compound; space group; case; functional; result
C₇H₇N₅O₂S; P1̄, no. 2; pressurized to 3 GPa; HSEsol; calculated minimum vertical band gap 4.594 eV
VCs₂F₆; Immm, no. 71; -; r2SCAN+U; "distance to the convex hull 0.0 meV per atom; ρ 3.94 g/cm³"
rhodonite (Mn₄CaSi₅O₁₅); -; -; r2SCAN+U; "minimum Si–O interatomic distance 1.59 Å; minimum Mn–O interatomic distance 1.98 Å; minimum Ca–O interatomic distance 2.31 Å"
Cu₃TlRb₄F₁₂; Im3̄m, no. 229; -; r2SCAN+U; "size of the spin moment per thallium atom with spin-orbit interaction included 0.18 Bohr magnetons; size of the spin moment per copper atom with spin-orbit interaction included 0.77 Bohr magnetons; net μ_spin (SOC) 1.99 μB per formula unit"